Calculations on α-thorium dicarbide with r2SCAN+rVV10 yield a density of 9.14 g/cm³, an energy above competing phases of -66 meV/atom, a cohesive energy of 7.66 eV/atom and a states at Fermi level of 0.33 per eV per atom. Measurements on it find a density of 8.96 g/cm³ (monoclinic) and a cohesive energy of 7.35 eV per atom (monoclinic, atomization energy from thermochemical data at 298 K).
Calculations on epsilon-ditungsten carbide with r2SCAN yield a net moment of 0.00 μB/atom.
With r2SCAN+rVV10, we obtain for TeSO5 [P21] a density of 4.15 g/cm³ and a cohesive energy of 4.07 eV/atom.
Calculations on palladium bromide [P21/c] with rev-vdW-DF2 yield a density of 5.63 g/cm³. In experiments on it, the density is 5.17 g/cm³ (289 K).